compound & space group & method & result \\
\hline
LaCoAl$_{11}$ & C2/m, no. 12 & r²SCAN & interband ε2 (0.5 eV) 144; interband ε2 (0.75 eV) 93; interband ε2 (1 eV) 76; interband ε2 (1.25 eV) 59; interband ε2 (1.5 eV) 45; interband ε2 (2 eV) 30 \\
Y$_{5}$BiTe$_{5}$ & C2/m, no. 12 & r2SCAN+rVV10 & interband ε2 (3 eV) 8.0; interband ε2 (5 eV) 8.9 \\
Y$_{3}$Mg$_{3}$Cu$_{2}$Ga & P-62m, no. 189 & r²SCAN & interband ε2 (0.5 eV) 73; interband ε2 (0.75 eV) 41; interband ε2 (1 eV) 31; interband ε2 (1.25 eV) 29; interband ε2 (1.5 eV) 23; interband ε2 (2 eV) 20 \\
Ba$_{2}$Au$_{4}$Ge$_{3}$Si & P-4m2, no. 115 & r²SCAN & interband ε2 (0.5 eV) 63; interband ε2 (0.75 eV) 34; interband ε2 (1 eV) 22; interband ε2 (1.25 eV) 18; interband ε2 (1.5 eV) 18; interband ε2 (2 eV) 12 \\
Ca$_{2}$Au$_{4}$ZnGe$_{3}$ & P-4m2, no. 115 & r²SCAN & interband ε2 (3 eV) 11; interband ε2 (5 eV) 7.1 \\
TiNi$_{2}$B$_{4}$ & Immm, no. 71 & r²SCAN & interband ε2 (3 eV) 12; interband ε2 (5 eV) 8.8 \\
Fe2ZnAl3 & P4/mmm & r²SCAN & interband ε2 (3 eV) 16; interband ε2 (5 eV) 10 \\
La$_{2}$NiAu$_{3}$Sn$_{4}$ & P-4m2, no. 115 & r²SCAN & interband ε2 (3 eV) 14; interband ε2 (5 eV) 7.8 \\
Ca$_{5}$AgIn$_{4}$ & P4/mmm, no. 123 & r²SCAN & interband ε2 (0.5 eV) 42; interband ε2 (0.75 eV) 24; interband ε2 (1 eV) 15; interband ε2 (1.25 eV) 14; interband ε2 (1.5 eV) 15; interband ε2 (2 eV) 8.6 \\
ScMg$_{2}$Ag & I4/mmm, no. 139 & r²SCAN & interband ε2 (3 eV) 9.4; interband ε2 (5 eV) 5.9 \\
Sr$_{2}$Ga$_{3}$Al$_{4}$Si & P-4m2, no. 115 & r²SCAN & interband ε2 (0.5 eV) 33; interband ε2 (0.75 eV) 20; interband ε2 (1 eV) 18; interband ε2 (1.25 eV) 17; interband ε2 (1.5 eV) 18; interband ε2 (2 eV) 28 \\
Ba4Cd3Tl & I4/mmm & r²SCAN & interband ε2 (3 eV) 3.3; interband ε2 (5 eV) 2.4 \\
Zr$_{2}$AuAl$_{2}$ & P4/mbm, no. 127 & r²SCAN & interband ε2 (3 eV) 14; interband ε2 (5 eV) 11 \\
Sr$_{2}$Pt$_{3}$InGa$_{4}$ & P-4m2, no. 115 & r²SCAN & interband ε2 (3 eV) 6.8; interband ε2 (5 eV) 5.9 \\
Pt$_{7}$Zn$_{3}$ & C2/m, no. 12 & r²SCAN & interband ε2 (0.5 eV) 89; interband ε2 (0.75 eV) 71; interband ε2 (1 eV) 59; interband ε2 (1.25 eV) 42; interband ε2 (1.5 eV) 34; interband ε2 (2 eV) 27 \\
Mg$_{2}$Au$_{5}$Ga & I4/mmm, no. 139 & r²SCAN & interband ε2 (0.5 eV) 76; interband ε2 (0.75 eV) 60; interband ε2 (1 eV) 55; interband ε2 (1.25 eV) 40; interband ε2 (1.5 eV) 22; interband ε2 (2 eV) 11 \\
Ni8RuS8 & Fm-3m & r²SCAN & interband ε2 (0.5 eV) 60; interband ε2 (0.75 eV) 26; interband ε2 (1 eV) 12; interband ε2 (1.25 eV) 13; interband ε2 (1.5 eV) 16; interband ε2 (2 eV) 24 \\
YZrFe4 & F-43m & r²SCAN & interband ε2 (0.5 eV) 38; interband ε2 (0.75 eV) 44; interband ε2 (1 eV) 48; interband ε2 (1.25 eV) 35; interband ε2 (1.5 eV) 31; interband ε2 (2 eV) 26 \\
Ba$_{2}$Au$_{4}$In$_{3}$Sb & P-4m2, no. 115 & r²SCAN & interband ε2 (3 eV) 7.2; interband ε2 (5 eV) 5.9 \\
Sc$_{4}$Ru$_{3}$Al & R-3m, no. 166 & r²SCAN & interband ε2 (3 eV) 14; interband ε2 (5 eV) 9.9 \\
BaPt4Al6 & P-6m2 & r²SCAN & interband ε2 (0.5 eV) 94; interband ε2 (0.75 eV) 73; interband ε2 (1 eV) 47; interband ε2 (1.25 eV) 24; interband ε2 (1.5 eV) 20; interband ε2 (2 eV) 13 \\
Ti2FeIrSb2 & R3m & r²SCAN & interband ε2 (3 eV) 19; interband ε2 (5 eV) 9.8 \\
Mg$_{5}$Pd$_{6}$Sn & Cmmm, no. 65 & r²SCAN & interband ε2 (0.5 eV) 84; interband ε2 (0.75 eV) 37; interband ε2 (1 eV) 16; interband ε2 (1.25 eV) 8.9; interband ε2 (1.5 eV) 5.8; interband ε2 (2 eV) 5.7 \\
Sc$_{3}$Au$_{2}$Ga & P4/mmm, no. 123 & r²SCAN & interband ε2 (3 eV) 9.7; interband ε2 (5 eV) 8.7 \\